Simulation summary

r2SCAN+rVV10 shifted to the HSE06 gap gives trigonal Nb3SI3Br4 (space group P3m1) a theoretical optical absorption onset relative to Eg of 0.00 eV, a direct absorption edge (α = 10 μm⁻¹) of 1.69 eV, an α at 589 nm (direct transitions only) of 15 per μm and a theoretical maximum power conversion efficiency of a 0.5 μm thick solar cell from direct absorption of 31.7 %.
r2SCAN+rVV10 shifted to the HSE06 gap predicts that monoclinic C20H12F4N2 (space group P2_1/c) has a theoretical optical absorption onset relative to Eg of 0.35 eV, a direct absorption edge (α = 10 μm⁻¹) of 3.12 eV and an α at 589 nm (direct transitions only) of 0.00 per μm.
r2SCAN shifted to the HSE06 gap gives monoclinic Ag5In2F12 (space group C2/m) a theoretical optical absorption onset relative to Eg of 0.02 eV, a direct absorption edge (α = 10 μm⁻¹) of 1.70 eV and a theoretical maximum power conversion efficiency of a 0.5 μm thick solar cell from direct absorption of 27.3 %.
r2SCAN+rVV10 shifted to the HSE06 gap gives orthorhombic NH4PH2Se2 (space group Cmme) a theoretical optical absorption onset relative to Eg of 0.09 eV, a direct absorption edge (α = 10 μm⁻¹) of 3.10 eV, an α at 589 nm (direct transitions only) of 0.00 per μm and a theoretical maximum power conversion efficiency of a 0.5 μm thick solar cell from direct absorption of 5.3 %.